Calculated properties

RhCo2Pt3 (P4/mmm)
functional: PBE
unit-cell volume: 83.80 Å³
number of formula units Z: 1

Ba8Ni2Rh (C2/m)
functional: r2SCAN+rVV10
unit-cell volume (Z = 2): 1021 Å³
volume per atom: 46.39 Å³

Nb3W2Mo2 (Fmm2)
functional: PET-OMat-S (machine-learned potential)
unit-cell volume: 473.7 Å³
number of formula units Z: 4
volume per atom: 16.92 Å³

V6Mo5As (Immm)
functional: r²SCAN
unit-cell volume (Z = 2): 341.3 Å³
volume per atom: 14.22 Å³

Sn₄GeS₄Se (R3m, rhombohedral)
functional: r²SCAN
unit-cell volume (hexagonal axes): 753.2 Å³
number of formula units Z: 3

Ba₂SbNbO₆ (P4/mmm, tetragonal)
functional: PBE
unit-cell volume (10 atoms): 154.8 Å³

potassium hafnium selenide K₂Hf₂Se₅ (Cmc2₁, orthorhombic)
functional: r²SCAN
unit-cell volume: 1045 Å³
number of formula units Z: 4

La2Co4Si3Ge (Amm2)
functional: r²SCAN
unit-cell volume: 325.6 Å³
number of formula units Z: 2

vanadium ruthenium cobalt silicide V₂RuCoSi₂ (R-3m, rhombohedral)
functional: SevenNet-0 (machine-learned potential)
unit-cell volume (hexagonal axes, Z = 3): 262.4 Å³

TiTaFeIr intermetallic (F-43m, cubic)
functional: r2SCAN+rVV10
unit-cell volume: 236.2 Å³
number of formula units Z: 4

magnesium scandium hafnium oxide MgSc₂HfO₆ (P-6m2, hexagonal)
functional: vdW-DF3-opt1
unit-cell volume (10 atoms): 119.9 Å³

lanthanum calcium oxyborate (Cm, monoclinic)
functional: rev-vdW-DF2
unit-cell volume (36 atoms): 464.8 Å³